* Ag₃Zn₂Al (space group P4/mmm): r2SCAN ε2^inter(0.5 eV) 39, ε2^inter(0.75 eV) 15, ε2^inter(1 eV) 9.0, ε2^inter(1.25 eV) 5.2, ε2^inter(1.5 eV) 8.9, ε2^inter(2 eV) 20
* CrFe₆Ge (space group P4/mmm): r2SCAN ε2^inter(3 eV) 16, ε2^inter(5 eV) 8.1
* Cs2TlCu2Cl6 (space group C2/m): r2SCAN+U+rVV10 ε2^inter(3 eV) 0.37, ε2^inter(5 eV) 1.8
* Y₂Ni₃PdGe₄ (space group P-4m2): r2SCAN ε2^inter(3 eV) 10, ε2^inter(5 eV) 9.1
* TaRh₆In₅ (space group Cmmm): r2SCAN ε2^inter(3 eV) 14, ε2^inter(5 eV) 8.8
* Mg6RhZn (space group I4/mmm): r2SCAN ε2^inter(3 eV) 9.4, ε2^inter(5 eV) 2.5
* Tl₂SnTe₅ (space group I4/mcm): r2SCAN+rVV10 ε2^inter(0.5 eV) 1.1, ε2^inter(0.75 eV) 1.6, ε2^inter(1 eV) 12, ε2^inter(1.25 eV) 24, ε2^inter(1.5 eV) 21, ε2^inter(2 eV) 15
* Ca₂Ag₄Al₅ (space group Fmmm): r2SCAN ε2^inter(3 eV) 11, ε2^inter(5 eV) 3.9
* TiV₃Ga₂C₂ (space group P3m1): r2SCAN ε2^inter(0.5 eV) 48, ε2^inter(0.75 eV) 32, ε2^inter(1 eV) 29, ε2^inter(1.25 eV) 25, ε2^inter(1.5 eV) 21, ε2^inter(2 eV) 19
* trizinc diantimonide (space group P-42₁m): r2SCAN ε2^inter(0.5 eV) 8.3, ε2^inter(0.75 eV) 7.2, ε2^inter(1 eV) 7.0, ε2^inter(1.25 eV) 7.1, ε2^inter(1.5 eV) 9.8, ε2^inter(2 eV) 18
* Pd₃ZnSb (space group P2₁/m): r2SCAN ε2^inter(0.5 eV) 66, ε2^inter(0.75 eV) 35, ε2^inter(1 eV) 19, ε2^inter(1.25 eV) 18, ε2^inter(1.5 eV) 18, ε2^inter(2 eV) 14
* Rh₂FeGa (space group Fm-3m): r2SCAN ε2^inter(3 eV) 20, ε2^inter(5 eV) 6.4
* Ba2Sr2PdAu2 (space group C2/m): r2SCAN ε2^inter(0.5 eV) 41, ε2^inter(0.75 eV) 32, ε2^inter(1 eV) 24, ε2^inter(1.25 eV) 18, ε2^inter(1.5 eV) 12, ε2^inter(2 eV) 8.3
* LaPd₄Al (space group Cmmm): r2SCAN ε2^inter(3 eV) 11, ε2^inter(5 eV) 6.3
* ZrTa₃Ru₄ (space group Pmmm): r2SCAN ε2^inter(3 eV) 28, ε2^inter(5 eV) 14
* Sc₄MgIr₂Zn (space group R-3m): r2SCAN ε2^inter(0.5 eV) 51, ε2^inter(0.75 eV) 35, ε2^inter(1 eV) 26, ε2^inter(1.25 eV) 16, ε2^inter(1.5 eV) 12, ε2^inter(2 eV) 11
* TiTaWRh (space group F-43m): r2SCAN ε2^inter(0.5 eV) 55, ε2^inter(0.75 eV) 57, ε2^inter(1 eV) 52, ε2^inter(1.25 eV) 63, ε2^inter(1.5 eV) 41, ε2^inter(2 eV) 42
* Ta₂NbGa (space group P4/mmm): r2SCAN ε2^inter(0.5 eV) 51, ε2^inter(0.75 eV) 39, ε2^inter(1 eV) 36, ε2^inter(1.25 eV) 36, ε2^inter(1.5 eV) 36, ε2^inter(2 eV) 25
* Y₄Bi₂AsTe (space group P2/m): r2SCAN+rVV10 ε2^inter(0.5 eV) 2.5, ε2^inter(0.75 eV) 0.88, ε2^inter(1 eV) 3.1, ε2^inter(1.25 eV) 6.0, ε2^inter(1.5 eV) 7.1, ε2^inter(2 eV) 9.1
* Pd₅ZnP (space group P4/mmm): r2SCAN ε2^inter(3 eV) 12, ε2^inter(5 eV) 4.2
* Mg₄Cu₂In₅ (space group P2/m): r2SCAN ε2^inter(0.5 eV) 158, ε2^inter(0.75 eV) 94, ε2^inter(1 eV) 74, ε2^inter(1.25 eV) 51, ε2^inter(1.5 eV) 31, ε2^inter(2 eV) 16
* Y₃Pd₁₂Ga (space group P4/mmm): r2SCAN ε2^inter(3 eV) 20, ε2^inter(5 eV) 9.1
* SrPt₂GaGe (space group P4/nmm): r2SCAN ε2^inter(0.5 eV) 76, ε2^inter(0.75 eV) 49, ε2^inter(1 eV) 33, ε2^inter(1.25 eV) 20, ε2^inter(1.5 eV) 15, ε2^inter(2 eV) 9.4
* CsCl-type ZrZn: r2SCAN ε2^inter(3 eV) 18, ε2^inter(5 eV) 6.2